Calculated properties

Compound	Symmetry	Functional	Result	lab value
K2TlNpBr6	P21/c, #14	r2SCAN+U	energy above hull 27 meV/atom; density 4.41 g/cm³	-
AgGaSiSe4	I-4, #82	r2SCAN+rVV10	energy above hull 0.0 meV/atom; cohesive energy 3.64 eV/atom; density 5.11 g/cm³	AgGaSiSe4 (orthorhombic): density 5.003 g/cm³ (180 K, calculated from X-ray cell)
LiZnPO4·H2O	Pna21, #33	DFT-r2SCAN	energy above hull 11 meV/atom; cohesive energy 4.47 eV/atom; density 2.88 g/cm³	density 2.86 g/cm³ (zeolite ABW type, powder, 298 K, calculated from X-ray cell, X-ray Rietveld refinement)
PbVTeO6	P-31c, #163	DFT-r2SCAN	energy above hull 27 meV/atom; cohesive energy 4.68 eV/atom; density 6.43 g/cm³; formation energy with spin-orbit coupling -1.654 eV/atom	-
ordered Rb0.5Li0.5PO3	Fdd2, #43	DFT-r2SCAN	energy above hull 0.0 meV/atom; cohesive energy 5.07 eV/atom; density 2.89 g/cm³	-
C6H10CuLi2O11	P-1, #2	r2SCAN+rVV10	energy above hull 74 meV/atom; cohesive energy 4.69 eV/atom; density 2.04 g/cm³	-
ilmenite-type zinc metastannate	-	DFT-r2SCAN	energy above hull 55 meV/atom; cohesive energy 4.37 eV/atom; density 6.76 g/cm³; formation energy with spin-orbit coupling -1.716 eV/atom	-
Na3NpF7	Cm	DFT-r2SCAN	energy above hull 33 meV/atom; cohesive energy 4.70 eV/atom; density 4.42 g/cm³; formation energy with spin-orbit coupling -3.453 eV/atom	-
KNbBr6	C2/c, #15	r2SCAN+rVV10	energy above hull 0.0 meV/atom; cohesive energy 3.34 eV/atom; density 3.97 g/cm³	-
Cs2H2SiP4O14	P-1, #2	DFT-r2SCAN	energy above hull 0.0 meV/atom; cohesive energy 5.10 eV/atom; density 3.18 g/cm³	-
KAcSn2Cl8	P-1, #2	r2SCAN+rVV10	energy above hull 96 meV/atom; cohesive energy 3.75 eV/atom; density 3.44 g/cm³; formation energy with spin-orbit coupling -1.894 eV/atom	-
BaSn2F6	C2/c, #15	DFT-r2SCAN	energy above hull 0.0 meV/atom; cohesive energy 4.57 eV/atom; density 4.91 g/cm³; formation energy with spin-orbit coupling -3.024 eV/atom	-